With r2SCAN, we obtain for NbScCa2O6 (#14) a unit cell volume of 243.6 Å³, a number of atoms in the cell of 20 and a volume per atom of 12.18 Å³.
With PBE0+SOC, we obtain for ZnPbF6 (R-3) a unit cell volume (hexagonal axes) of 361.2 Å³ and a number of formula units Z of 3.
With r2SCAN, we obtain for FeW15B16 (#5) a unit cell volume of 656.6 Å³ and a number of formula units Z of 2.
With r2SCAN, we obtain for Al2Mg15Ba2 (#166) a unit cell volume (hexagonal axes, Z = 3) of 1457 Å³ and a volume per atom of 25.57 Å³.
With PET-OMAD-S (machine-learned potential), we obtain for Ca2N (#166) a unit cell volume (hexagonal axes, Z = 3) of 223.1 Å³.
With HSE06, we obtain for Zn4HgSTe4 (#160) a unit cell volume (hexagonal axes, 30 atoms) of 850.1 Å³.
Calculations on wurtzite InN (P63mc) with PBE yield a unit cell volume (Z = 2) of 64.26 Å³.
Calculations on Zn3Sr3Ge4O14 (#1) with MS2 yield a unit cell volume of 345.6 Å³ and a number of atoms in the cell of 24.